DFT results

When Ca4Ni10H13 (P4/nmm) (double counting: fixed, bands: pbesol, kelvin: 600) is calculated with PBEsol+DMFT at 600 K with a fixed double counting, paramagnetic, the DMFT bandgap Eg in the PM phase is 0.0 eV, the ratio of the DMFT effective mass to the band mass is 1.90, the DMFT electronic specific heat coefficient per formula unit is 105.2 mJ/(mol K²), the largest dynamically screened local magnetic moment along a single axis in the paramagnetic phase (DMFT) is 0.30 μ_B and the largest DMFT instantaneous local moment m_inst along the spin quantisation axis is 1.03 μ_B.